| Formula | Symmetry | Method | Result |
|---|---|---|---|
| Ga2Ge2O7 | Fd-3m, cubic | PBEsol | cell volume V (Z = 8) 849.2 Å³ |
| Cr5Al2C3 | R-3m, rhombohedral | SevenNet-l3i5 (machine-learned potential) | unit cell volume (hexagonal axes, 30 atoms) 319.9 Å³ |
| NaHgF3 | R3c, rhombohedral | PBEsol | conventional cell volume (hexagonal axes) 449.5 Å³; number of formula units Z 6; volume per atom 14.98 Å³ |
| Ru2Co2Cu | I4mm, tetragonal | PET-OMat-S (machine-learned potential) | cell volume V (10 atoms) 121.9 Å³ |
| La2Hf2O7 pyrochlore | - | r2SCAN | volume of the conventional unit cell (88 atoms) 1250 Å³; volume per atom 14.21 Å³ |
| Sr2SnTe3 | Immm | r2SCAN | unit cell volume 434.6 Å³; number of formula units Z 2 |
| BiRuO3 | R3c, rhombohedral | PET-OMat-S (machine-learned potential) | volume of the unit cell (hexagonal axes) 370.8 Å³; number of atoms in the cell 30 |
| CoPd | P-3m1, trigonal | r2SCAN | conventional cell volume 78.56 Å³; number of formula units Z 3; volume per atom 13.09 Å³ |